DFT results

TiSiC2 (P-4m2), (110)-plane biaxial strain: -1.6%; DFT (PBEsol); shear modulus (Hill average): 57.53 GPa; Young's modulus (Hill average): 157.3 GPa; energy relative to the unstrained cell: 3.544 meV/atom; mean in-plane stress, positive in tension: -3.048 GPa; Poisson's ratio (Hill average): 0.367
K2PtBr4 (P4/mmm), +2% biaxial strain in the (001) plane; DFT (PBEsol); lowest optical phonon at the zone centre (negative if imaginary): 44.89 cm⁻¹
PdF2-type NiF2; r2SCAN+U; formation energy: -2.3 eV per atom [experimental value: NiF2 (P42/mnm): formation enthalpy = -159.5 kcal/mol (298 K)]
SiB2O5 (C2); r2SCAN, of the electrons alone, at long wavelengths; birefringence: 0.091; refractive index: 1.457
Cs5GdTe4 (I-4); DFT (PBE); volume: 58 Å³ per atom
Sc2TiNi9 (R-3m); DFT (PBE); volume: 13 Å³ per atom
CsBiMo2O8 (P-3m1); DFT (r2SCAN) (remark: without LO-TO splitting); highest zone-center phonon frequency: 960 cm⁻¹
PbS (R3); r2SCAN+rVV10; calculated band gap: 1.0 eV [experimental value: PbS (phase not stated): band gap = 0.41 eV (bulk crystal)]